* CsTbS2 (P63/mmc), electrons: HSE06 highest power factor over relaxation time (300 K) 11 ×10¹⁰ W/(m K² s), highest power factor over relaxation time (600 K) 30 ×10¹⁰ W/(m K² s), highest power factor over relaxation time (900 K) 51 ×10¹⁰ W/(m K² s)
* rhombohedral AuCoSe2 (R-3m), holes: HSE06 + spin-orbit coupling highest power factor over relaxation time (300 K) 2.6 ×10¹⁰ W/(m K² s), highest power factor over relaxation time (600 K) 9.5 ×10¹⁰ W/(m K² s), highest power factor over relaxation time (900 K) 19 ×10¹⁰ W/(m K² s)
* monoclinic BaPdS2O8 (C2/m), electrons: HSE06 + spin-orbit coupling highest power factor over relaxation time (300 K) 20 ×10¹⁰ W/(m K² s), highest power factor over relaxation time (600 K) 27 ×10¹⁰ W/(m K² s), highest power factor over relaxation time (900 K) 31 ×10¹⁰ W/(m K² s)
* monoclinic CoGeS (P21/c), holes: HSE06 + spin-orbit coupling highest power factor over relaxation time (with a coefficient of at least 100 microvolt per K, 300 K) 11 ×10¹⁰ W/(m K² s)
* BaSrTiSe4 (P21/m), electrons: HSE06 + spin-orbit coupling highest power factor over relaxation time (300 K) 5.6 ×10¹⁰ W/(m K² s), highest power factor over relaxation time (600 K) 13 ×10¹⁰ W/(m K² s), highest power factor over relaxation time (900 K) 17 ×10¹⁰ W/(m K² s)
* tetragonal Hg2GeSiP4 (I-4), electrons: HSE06 + spin-orbit coupling highest power factor over relaxation time (with a coefficient of at least 100 microvolt per K, 300 K) 4.8 ×10¹⁰ W/(m K² s), highest power factor over relaxation time (with a coefficient of at least 100 microvolt per K, 600 K) 17 ×10¹⁰ W/(m K² s), highest power factor over relaxation time (with a coefficient of at least 100 microvolt per K, 900 K) 47 ×10¹⁰ W/(m K² s)
* orthorhombic BaOCNI (Pnma), electrons: r²SCAN + spin-orbit coupling highest power factor over relaxation time (with a coefficient of at least 100 microvolt per K, 300 K) 4.1 ×10¹⁰ W/(m K² s)
* BeGeAsP (I212121), holes: HSE06 + spin-orbit coupling highest power factor over relaxation time (300 K) 9.3 ×10¹⁰ W/(m K² s), highest power factor over relaxation time (600 K) 33 ×10¹⁰ W/(m K² s), highest power factor over relaxation time (900 K) 64 ×10¹⁰ W/(m K² s)
* tetragonal diindium pentatelluride (I4/m), holes: HSE06 + spin-orbit coupling highest power factor over relaxation time (300 K) 27 ×10¹⁰ W/(m K² s), highest power factor over relaxation time (600 K) 52 ×10¹⁰ W/(m K² s), highest power factor over relaxation time (900 K) 63 ×10¹⁰ W/(m K² s)
* Li2O (Fm-3m), electrons: HSE06 + spin-orbit coupling highest power factor over relaxation time (300 K) 9.5 ×10¹⁰ W/(m K² s), highest power factor over relaxation time (600 K) 26 ×10¹⁰ W/(m K² s), highest power factor over relaxation time (900 K) 49 ×10¹⁰ W/(m K² s)
* orthorhombic U2SiO8·2H2O (Fddd), holes: HSE06 + spin-orbit coupling highest power factor over relaxation time (300 K) 6.8 ×10¹⁰ W/(m K² s), highest power factor over relaxation time (600 K) 12 ×10¹⁰ W/(m K² s), highest power factor over relaxation time (900 K) 14 ×10¹⁰ W/(m K² s)
* trigonal Cu3YS3 (P-31m), holes: r²SCAN + spin-orbit coupling highest power factor over relaxation time (with a coefficient of at least 100 microvolt per K, 300 K) 7.9 ×10¹⁰ W/(m K² s)
* Ca2(Se2O5)(SeO3) (P-1), holes: HSE06 + spin-orbit coupling (remark: The holes are so heavy that they may hop rather than move in bands, which the calculation assumes) highest power factor over relaxation time (300 K) 7.3 ×10¹⁰ W/(m K² s), highest power factor over relaxation time (900 K) 11 ×10¹⁰ W/(m K² s)
* monoclinic ThB2O5 (C2/c), electrons: r²SCAN + spin-orbit coupling (remark: The electrons are so heavy that they may hop rather than move in bands, which the calculation assumes) highest power factor over relaxation time (300 K) 4.5 ×10¹⁰ W/(m K² s), highest power factor over relaxation time (600 K) 4.1 ×10¹⁰ W/(m K² s), highest power factor over relaxation time (900 K) 3.6 ×10¹⁰ W/(m K² s)
* CaAg2MgF6 (P21/c), electrons: HSE06 + spin-orbit coupling highest power factor over relaxation time (900 K) 15 ×10¹⁰ W/(m K² s)
* triclinic Ge3Si13 (P1), electrons: HSE06 + spin-orbit coupling highest power factor over relaxation time (300 K) 15 ×10¹⁰ W/(m K² s), highest power factor over relaxation time (600 K) 40 ×10¹⁰ W/(m K² s), highest power factor over relaxation time (900 K) 69 ×10¹⁰ W/(m K² s)